Simulation summary

zinc-blende CdSe [F-43m, cubic] by revTPSS => volume of the unit cell 231.8 Å³, number of atoms in the cell 8, volume per atom 28.97 Å³
Ti16O31 [C2/m, monoclinic] by r2SCAN => unit cell volume 1118 Å³, number of formula units Z 2
Rb2SiTe4 [P21/c] by HSEsol => unit cell volume 1081 Å³, number of formula units Z 4, volume per atom 38.62 Å³
Zr2Y3Sb3 [P6_3/mcm, hexagonal] by r2SCAN => unit-cell volume (Z = 2) 404.8 Å³, volume per atom 25.30 Å³
Ga2MgTe4 [Aem2, orthorhombic] by PET-OMat-S (machine-learned potential) => unit-cell volume (Z = 4) 934.7 Å³
Sc3AsTe3 [P21/m] by r2SCAN => unit cell volume 379.2 Å³, number of atoms in the cell 14, volume per atom 27.09 Å³
CaZrSeO6 [P312] by HSE06 => cell volume V (Z = 1) 116.1 Å³
MgS [P4/m, tetragonal] by r²SCANh => cell volume V 1418 Å³, number of formula units Z 39
Bi4AlIn3 [R3m, rhombohedral] by optB88-vdW => cell volume (hexagonal axes) 930.9 Å³, number of formula units Z 3
Al3Ru4W [I4/mmm, tetragonal] by MACE-MPA-0 (machine-learned potential) => unit cell volume (Z = 2) 223.9 Å³, volume per atom 13.99 Å³
C16H16ClNO4 [Cc] by r²SCAN+rVV10 => volume of the conventional unit cell 1503 Å³, number of atoms in the cell 152, volume per atom 9.890 Å³
ScV3B8 [P6/mmm] by r²SCAN+D3(BJ) => unit cell volume 97.54 Å³, number of atoms in the cell 12, volume per atom 8.128 Å³